According to time-dependent r²SCAN, cubic AlGa3P4 [P-43m] has a main peak of electron energy loss by TDDFT of 16.6 eV.